DFT results

- triclinic C8H8N2OS (P-1): r2SCAN+rVV10 shifted to the HSE06 gap refractive index at long wavelengths 1.92, electronic permittivity 3.68, refractive index at 589 nm 2.00, birefringence at long wavelengths 0.643, birefringence at 589 nm 0.776, Abbe number 14
- triclinic NaSmCl4 (P-1): r2SCAN+rVV10 shifted to the HSE06 gap refractive index at long wavelengths 1.77, electronic permittivity 3.13, refractive index at 589 nm 1.80, birefringence at long wavelengths 0.034, birefringence at 589 nm 0.038, Abbe number 39
- hexagonal Na2CO3 (P6_3/mmc): r2SCAN shifted to the HSE06 gap refractive index at long wavelengths 1.50, electronic permittivity 2.26, refractive index at 589 nm 1.51, birefringence at long wavelengths 0.129, birefringence at 589 nm 0.136, Abbe number 61 [experiment: Na2CO3 (phase not stated): refractive index = 1.535 (single listed value)]
- BaSr7Mn2Ti6O24 (Amm2): r2SCAN+U shifted to the HSE06 gap refractive index at long wavelengths 2.29, electronic permittivity 5.25, refractive index at 589 nm 2.42, birefringence at long wavelengths 0.030, birefringence at 589 nm 0.070, onset of direct absorption at 1 per μm 2.65 eV
- monoclinic Rb2Ag2SrCl6 (C2/m): r2SCAN+rVV10 shifted to the HSE06 gap refractive index at long wavelengths 1.68, electronic permittivity 2.82, refractive index at 589 nm 1.71, birefringence at long wavelengths 0.055, birefringence at 589 nm 0.059, Abbe number 38
- hexagonal EuSnSi3O9 (P-6c2): r2SCAN shifted to the HSE06 gap refractive index at long wavelengths 1.66, electronic permittivity 2.76, refractive index at 589 nm 1.73, birefringence at long wavelengths 0.005, birefringence at 589 nm 0.003, onset of direct absorption at 1 per μm 2.36 eV
- monoclinic NaTmBr4 (P2/m): r2SCAN+rVV10 shifted to the HSE06 gap refractive index at long wavelengths 1.82, electronic permittivity 3.30, refractive index at 589 nm 1.85, birefringence at long wavelengths 0.052, birefringence at 589 nm 0.058, Abbe number 31
- trigonal SrCa2P2 (P-3m1): r2SCAN+rVV10 shifted to the HSE06 gap refractive index at long wavelengths 2.47, electronic permittivity 6.10, refractive index at 589 nm 2.74, birefringence at long wavelengths 0.041, birefringence at 589 nm 0.056, onset of direct absorption at 1 per μm 2.74 eV
- tetragonal K6Co2O5 (P4_2/mnm): r2SCAN+U shifted to the HSE06 gap refractive index at long wavelengths 1.74, electronic permittivity 3.04, refractive index at 589 nm 1.80, birefringence at long wavelengths 0.001, birefringence at 589 nm 0.011, Abbe number 16
- Al2Se3 (Cc): r2SCAN+rVV10 shifted to the HSE06 gap refractive index at long wavelengths 2.37, electronic permittivity 5.61, refractive index at 589 nm 2.49, birefringence at long wavelengths 0.004, birefringence at 589 nm 0.008, Abbe number 16
- tetragonal (NH4)2VO(P2O7) (P4bm): r2SCAN+U+rVV10 shifted to the HSE06 gap refractive index at long wavelengths 1.62, electronic permittivity 2.63, refractive index at 589 nm 1.64, birefringence at long wavelengths 0.086, birefringence at 589 nm 0.090, Abbe number 60
- tetragonal Ba3CaSe4 (P4/mmm): r2SCAN+rVV10 shifted to the HSE06 gap refractive index at long wavelengths 2.21, electronic permittivity 4.88, refractive index at 589 nm 2.34, birefringence at long wavelengths 0.006, birefringence at 589 nm 0.008, onset of direct absorption at 1 per μm 2.95 eV